With HSE06, we obtain for C on O's site in SrGeO3 (P-1) (site 2i at 0.31 0.63 0.67) (remark: further charges may be stable) a (1-/2-) defect level above the top of the valence band of 3.66 eV and a (1-/2-) defect level below the bottom of the conduction band of 1.59 eV.
With r²SCAN, we obtain for a Ba–Nb defect pair (BaHf–NbHf) in baddeleyite-type HfO₂ (remark: the host may rearrange around Ba_Hf–Nb_Hf(+1)) a (1+/1-) defect level above the top of the valence band of 0.62 eV.
Calculations on C on the O site (CO) in triclinic La₂W₂O₉ (on the 2i (0.49, 0.15, 0.72) site) with r2SCAN with HSE06 band edges (remark: further charges may be stable) yield a (4+/2+) defect level above the top of the valence band of 2.75 eV, a (4+/2+) defect level below the bottom of the conduction band of 1.74 eV, a (2+/0) defect level above the top of the valence band of 3.02 eV, a (2+/0) defect level below the bottom of the conduction band of 1.47 eV, a (0/2-) defect level above the top of the valence band of 3.30 eV and a (0/2-) defect level below the bottom of the conduction band of 1.19 eV.
Calculations on In on the Cd site (InCd) in Cu₂CdGeTe₂S₂ (C2, monoclinic) with HSE06 yield a (1+/0) defect level above the top of the valence band of 1.04 eV and a (1+/0) defect level below the bottom of the conduction band of 0.00 eV.
With DD-RSH-CAM, we obtain for an O vacancy (VO) in Bi₂Ti₂O₇ (C2/m, monoclinic) (crystallographic position 8j, x/a = 0.23, y/b = 0.33, z/c = 0.74) (remark: further charges may be stable) a (2+/0) defect level above the top of the valence band of 3.66 eV, a (2+/0) defect level below the bottom of the conduction band of 0.83 eV, a (0/1-) defect level above the top of the valence band of 3.80 eV, a (0/1-) defect level below the bottom of the conduction band of 0.69 eV, a (1-/2-) defect level above the top of the valence band of 4.38 eV and a (1-/2-) defect level below the bottom of the conduction band of 0.11 eV.
Calculations on interstitial Cu (Cuᵢ) in PdSO₄ (C2/c, monoclinic) with HSE06 yield a (1+/0) defect level above the top of the valence band of 1.93 eV and a (1+/0) defect level below the bottom of the conduction band of 1.22 eV.
With HSE06, we obtain for Al on Zn's site in orthorhombic ZnSiN2 (Pna21) a (1+/0) defect level above the top of the valence band of 4.78 eV and a (1+/0) defect level below the bottom of the conduction band of 0.05 eV.
Calculations on a N–Si defect pair (NO–SiY) in cubic Y₂O₃ (Ia3̄, cubic) with r²SCAN yield a (4+/3+) defect level above the top of the valence band of 0.68 eV, a (3+/2+) defect level above the top of the valence band of 1.13 eV, a (2+/1+) defect level above the top of the valence band of 1.07 eV, a (1+/0) defect level above the top of the valence band of 1.61 eV and a (0/2-) defect level above the top of the valence band of 4.15 eV.
With r2SCAN with HSE06 band edges, we obtain for interstitial H in Ga3Al2P3S3 (Pmm2) a (1+/1-) defect level above the top of the valence band of 1.80 eV and a (1+/1-) defect level below the bottom of the conduction band of 0.87 eV.
With HSE06, we obtain for interstitial Sb (Sbᵢ) in NbSbO₄ (Pna2₁, orthorhombic) a (5+/3+) defect level above the top of the valence band of 1.41 eV, a (5+/3+) defect level below the bottom of the conduction band of 2.31 eV, a (3+/1+) defect level above the top of the valence band of 3.06 eV and a (3+/1+) defect level below the bottom of the conduction band of 0.66 eV.
With HSE06, we obtain for Si on the Sb site (SiSb) in ordoñezite (ZnSb₂O₆) a (0/1-) defect level above the top of the valence band of 1.01 eV and a (0/1-) defect level below the bottom of the conduction band of 1.76 eV.
With r2SCAN+rVV10 with HSE06 band edges, we obtain for Cr on the Mg site (CrMg) in BaMg₂P₂ (P3̄m1, trigonal) a (2+/1+) defect level above the top of the valence band of 0.48 eV, a (2+/1+) defect level below the bottom of the conduction band of 1.31 eV, a (1+/0) defect level above the top of the valence band of 0.82 eV, a (1+/0) defect level below the bottom of the conduction band of 0.96 eV, a (0/1-) defect level above the top of the valence band of 1.29 eV and a (0/1-) defect level below the bottom of the conduction band of 0.49 eV.
With r2SCAN with HSE06 band edges, we obtain for Ga vacancy in K2LiGaF6 (Fm-3m) a (2-/3-) defect level above the top of the valence band of 5.17 eV and a (2-/3-) defect level below the bottom of the conduction band of 3.86 eV.
Calculations on interstitial H (Hᵢ) in RbDyS₂ (R3̄m, rhombohedral) with HSE06 (remark: 4f levels left out) yield a (1+/1-) defect level above the top of the valence band of 2.13 eV and a (1+/1-) defect level below the bottom of the conduction band of 1.06 eV.
With r2SCAN with HSE06 band edges, we obtain for P on the O site (PO) in B-Ta₂O₅ (C2/c, monoclinic) (8f (0.11, 0.45, 0.97)) (remark: further charges may be stable) a (3+/1-) defect level above the top of the valence band of 3.63 eV and a (3+/1-) defect level below the bottom of the conduction band of 1.07 eV.
With r2SCAN+rVV10 with HSE06 band edges, we obtain for As on Se's site in orthorhombic SiSe2 (Ibam) a (1+/0) defect level above the top of the valence band of 0.37 eV, a (1+/0) defect level below the bottom of the conduction band of 2.25 eV, a (0/1-) defect level above the top of the valence band of 1.53 eV and a (0/1-) defect level below the bottom of the conduction band of 1.09 eV.
Calculations on B on Si's site next to C on Si's site in alpha-quartz SiO2 (P3221) with r²SCAN (remark: the host may rearrange around B_Si–C_Si(+1)) yield a (1+/0) defect level above the top of the valence band of 0.03 eV.
Calculations on a Cd vacancy (VCd) in ordered Hg₀.₅Cd₀.₅Te (Cm, monoclinic) (site 2a: 0.75 0 0.25) with HSE06 (remark: further charges may be stable) yield a (0/2-) defect level above the top of the valence band of 0.34 eV and a (0/2-) defect level below the bottom of the conduction band of 0.39 eV.
With r2SCAN with HSE06 band edges, we obtain for Cl on the O site (ClO) in Bi₄O₇ (P1̄, triclinic) (on the 2i (0.1, 0.68, 0.54) site) (remark: further charges may be stable) a (1+/1-) defect level above the top of the valence band of 1.15 eV and a (1+/1-) defect level below the bottom of the conduction band of 1.04 eV.
With DD-RSH-CAM, we obtain for Sn on the In site (SnIn) in ZnIn₂Te₃Se (P1, triclinic) (site 1a: 0.24 0.76 0.48) a (1+/0) defect level above the top of the valence band of 1.32 eV, a (1+/0) defect level below the bottom of the conduction band of 0.57 eV, a (0/1-) defect level above the top of the valence band of 1.44 eV and a (0/1-) defect level below the bottom of the conduction band of 0.46 eV.
With r2SCAN with HSE06 band edges, we obtain for interstitial Se (Seᵢ) in Al₂GeSe (I4̄2d, tetragonal) (remark: further charges may be stable) a (0/2-) defect level above the top of the valence band of 1.67 eV and a (0/2-) defect level below the bottom of the conduction band of 0.14 eV.
With r2SCAN+rVV10 with HSE06 band edges, we obtain for O on the Se site (OSe) in cristobalite-like GeSe₂ (I4̄2d, tetragonal) a (0/2-) defect level above the top of the valence band of 2.11 eV and a (0/2-) defect level below the bottom of the conduction band of 0.26 eV.
Calculations on a La–Ta defect pair (LaZr–TaHf) in ordered Hf₀.₅Zr₀.₅O₂ (Pc, monoclinic) (ordered alloy structure) with HSE06 (remark: the host may rearrange around La_Zr–Ta_Hf(+2)) yield a (2+/1+) defect level above the top of the valence band of 0.42 eV and a (2+/1+) defect level below the bottom of the conduction band of 5.16 eV.
Calculations on F on the O site (FO) in ordered Mg₀.₁₂₅Zn₀.₈₇₅O (Cm, monoclinic) (site 2a: 0.78 0 0.67) with HSE06 (remark: further charges may be stable) yield a (1+/0) defect level above the top of the valence band of 2.77 eV and a (1+/0) defect level below the bottom of the conduction band of 0.04 eV.